Computed values

Q: What does DFT-PBEsol give for ZnCu2GeS2TeSe (P1)?
A: The volume of the unit cell (Z = 1) is 166.9 Å³.

Task: estimate the PET-OMat-S (machine-learned potential) result for LiC (Immm).
Answer: volume of the unit cell (8 atoms) 93.66 Å³

Task: estimate the DFT-PBEsol result for Cd3SnSe4 (Cmmm).
Answer: volume of the unit cell (Z = 2) 371.9 Å³

Q: What does r²SCAN+rVV10 give for BiCsSe2 (R-3m)?
A: The volume of the unit cell (hexagonal axes, 12 atoms) is 402.4 Å³ and the volume per atom is 33.53 Å³.

Q: What does r²SCAN+rVV10 give for Na2TeO3 (P21/c)?
A: The volume of the unit cell (24 atoms) is 334.8 Å³ and the volume per atom is 13.95 Å³.

Task: estimate the vdW-DF3-opt2 result for NeArAs4O6 (Cm).
Answer: volume of the unit cell 459.8 Å³, number of atoms in the cell 24 and volume per atom 19.16 Å³

Task: estimate the HISS result for Pd2CoTi2Si4 (P-3m1).
Answer: volume of the unit cell 136.0 Å³ and number of formula units Z 1

Q: What does CHGNet 0.3.0+D3(BJ) (machine-learned potential) give for GaAlZn4O7 (P63/mmc)?
A: The volume of the unit cell is 291.7 Å³ and the number of formula units Z is 2.

Task: estimate the r²SCAN+rVV10 result for Sn8Ga11Mg8As27 (I-4m2).
Answer: volume of the unit cell 2736 Å³ and number of formula units Z 2

Q: What does r²SCAN+D4 give for (C2H3N)2(I2) (C2/m)?
A: The volume of the unit cell is 449.1 Å³, the number of atoms in the cell is 28 and the volume per atom is 16.04 Å³.

Task: estimate the HSE06+D3 result for CaK2Ge2Te2O12 (R-3).
Answer: volume of the unit cell (hexagonal axes) 735.9 Å³ and number of atoms in the cell 57

Q: What does LDA+U give for SrAl2GaSi (I4mm)?
A: The volume of the unit cell is 196.2 Å³, the number of atoms in the cell is 10 and the volume per atom is 19.62 Å³.

Q: What does DFT-r2SCAN give for Ba5GeBr4 (I4/m)?
A: The volume of the unit cell (Z = 2) is 752.8 Å³.

Task: estimate the PET-OMat-S (machine-learned potential) result for IrBa (P63/mmc).
Answer: volume of the unit cell 307.6 Å³ and number of formula units Z 4

Task: estimate the HISS result for Pb2Co3Ba (P6/mmm) (remark: doubtful: the cell isn't fully relaxed).
Answer: volume of the unit cell (Z = 1) 143.2 Å³ and volume per atom 23.87 Å³

Q: What does DFT-PBEsol give for Y2Zr2O7 (Fd-3m)?
A: The volume of the unit cell is 1134 Å³ and the number of atoms in the cell is 88.